Computed values

Calculations on TlOF (P-43m) with r2SCAN yield a unit cell volume of 162.0 Å³ and a number of formula units Z of 4. With PBE+D3(BJ), we obtain for monoclinic Mo4Se5Te3 (Cm, No. 8) a volume of the conventional unit cell (24 atoms) of 514.8 Å³. Calculations on orthorhombic K2P2S6 (Immm, No. 71) with r²SCAN+rVV10 yield a unit cell volume (Z = 2) of 503.6 Å³. With r²SCAN+D3(BJ), we obtain for tetragonal GeHf2SiSb2 (P-4m2, No. 115) a volume of the conventional unit cell of 119.7 Å³ and a number of formula units Z of 1. With r²SCAN+rVV10, we obtain for trigonal Sr2Bi2Se5 (P-3m1, No. 164) a cell volume (Z = 1) of 266.9 Å³. With vdW-DF-cx, we obtain for rhombohedral MgZnO2 (R-3m, No. 166) a conventional cell volume (hexagonal axes, 12 atoms) of 116.8 Å³. With r²SCAN+rVV10, we obtain for NaSnN (P63mc) a unit cell volume of 103.1 Å³, a number of formula units Z of 2 and a volume per atom of 17.18 Å³. With PET-OMAD-S+D3(BJ) (machine-learned potential), we obtain for monoclinic Hf3ZrS8 (Cm, No. 8) a conventional cell volume (24 atoms) of 494.4 Å³ and a volume per atom of 20.60 Å³. Calculations on cubic FrCsAgInCl6 (F-43m, No. 216) with r2SCAN yield a unit cell volume (40 atoms) of 1174 Å³. With PBE, we obtain for tetragonal HfSiC2 (P-4m2, No. 115) a cell volume of 53.24 Å³, a number of formula units Z of 1 and a volume per atom of 13.31 Å³. Calculations on rhombohedral MgBi2Te4 (R-3m, No. 166) with rVV10 yield a unit cell volume (hexagonal axes, 21 atoms) of 706.6 Å³ and a volume per atom of 33.65 Å³. Calculations on tetragonal Sr2Cu2InSi (P4mm, No. 99) with HSEsol+SOC yield a cell volume V of 141.3 Å³, a number of formula units Z of 1 and a volume per atom of 23.55 Å³. Calculations on orthorhombic Cr2O3F (Amm2, No. 38) with r2SCAN yield a unit cell volume (12 atoms) of 118.9 Å³. With r²SCAN+rVV10, we obtain for monoclinic AgScSe2 (C2, No. 5) a unit-cell volume (Z = 10) of 873.2 Å³. With r²SCAN+rVV10, we obtain for rhombohedral RbKGe2Cl6 (R3, No. 146) a volume of the conventional unit cell (hexagonal axes) of 873.3 Å³ and a number of atoms in the cell of 30. Calculations on hexagonal LiIBr2 (P6_3/mmc, No. 194) with PBEsol yield a unit-cell volume (Z = 2) of 242.6 Å³ and a volume per atom of 30.32 Å³. With r2SCAN, we obtain for LiLa2FeO6 (R-3) a unit cell volume (hexagonal axes, 30 atoms) of 336.3 Å³ and a volume per atom of 11.21 Å³. With r2SCAN, we obtain for orthorhombic Y2AgZn5 (Cmcm, No. 63) a unit cell volume of 606.7 Å³ and a number of formula units Z of 4. With r²SCAN+rVV10, we obtain for orthorhombic UZrO5 (Cmcm, No. 63) a volume of the unit cell of 392.6 Å³ and a number of atoms in the cell of 28. With LDA, we obtain for hexagonal CaRu3B2 (P6/mmm, No. 191) a unit cell volume (6 atoms) of 75.73 Å³. With r²SCAN+rVV10, we obtain for GeNbSe6 (C2/m) a cell volume V of 743.0 Å³ and a number of formula units Z of 4. With r2SCAN, we obtain for cubic KNbF6 (Fm-3m, No. 225) a volume of the conventional unit cell of 753.3 Å³ and a number of atoms in the cell of 32. Calculations on Cr7Te8 (C2/m) with r2SCAN yield a cell volume V of 732.0 Å³ and a number of atoms in the cell of 30. Calculations on tetragonal MgScHf (P4/nmm, No. 129) with optB88-vdW yield a volume of the unit cell of 135.3 Å³ and a number of atoms in the cell of 6. With rev-vdW-DF2, we obtain for YHCl2 (P63/mmc) a volume of the conventional unit cell of 155.8 Å³ and a number of formula units Z of 2. With r2SCAN, we obtain for rhombohedral Ti2Pt3Rh3 (R-3m, No. 166) a conventional cell volume (hexagonal axes) of 347.8 Å³, a number of formula units Z of 3 and a volume per atom of 14.49 Å³. Calculations on SrSnN2O8 (C2/m) with SevenNet-l3i5 (machine-learned potential) yield a cell volume of 301.4 Å³ and a number of formula units Z of 2. Calculations on beta-MgMoO4 with vdW-DF2 yield a unit cell volume (48 atoms) of 681.1 Å³. With r2SCAN, we obtain for hexagonal PrMgGa (P-62m, No. 189) a unit cell volume (9 atoms) of 222.3 Å³. With MACE-MPA-0+D3(BJ) (machine-learned potential), we obtain for B3N2P (Cm) (remark: doubtful: it relaxed to a cell whose proportions differ from the given one's by over 8%) a unit-cell volume of 180.2 Å³ and a number of atoms in the cell of 24. Calculations on orthorhombic AlGa2Sb3 (Imm2, No. 44) with MACE-MPA-0+D3(BJ) (machine-learned potential) yield a volume of the unit cell of 345.0 Å³ and a number of formula units Z of 2. Calculations on tetragonal HfZrAl2 (P4/mmm, No. 123) with r2SCAN yield a unit cell volume of 75.60 Å³, a number of formula units Z of 1 and a volume per atom of 18.90 Å³.